[DFT (PBEsol)] Ba2BiTaO6 (Amm2): unit cell volume = 332.2 Å³, number of formula units Z = 2, volume per atom = 16.61 Å³
[r2SCAN-L] tetragonal AgSn2 (I4/mcm, No. 140): unit cell volume = 289.4 Å³, number of atoms in the cell = 12, volume per atom = 24.12 Å³
[r2SCAN meta-GGA] orthorhombic BaCu3In3 (Pmmn, No. 59): unit cell volume (14 atoms) = 297.8 Å³, volume per atom = 21.27 Å³
[PET-OMat-S (machine-learned potential)] orthorhombic InGaAlN3 (Pmm2, No. 25): unit cell volume (Z = 2) = 151.9 Å³